Calculations on the Pt-Ag-Cu compound Pt3AgCu4 (#25) with r2SCAN+D3(BJ)-ATM yield a cell volume V of 109.3 Å³ and a number of atoms in the cell of 8.

Calculations on the La-Pd-In compound La3PdIn5 (#189) with r2SCAN meta-GGA yield a cell volume V of 243.1 Å³ and a number of formula units Z of 1.

With r2SCAN meta-GGA, we obtain for CsTl2InCl6 (R3) a cell volume V (hexagonal axes) of 1059 Å³, a number of atoms in the cell of 30 and a volume per atom of 35.30 Å³.

Calculations on TaNb3C2Sb2 (#156) with PET-OMat-S (machine-learned potential) yield a cell volume V (8 atoms) of 128.4 Å³.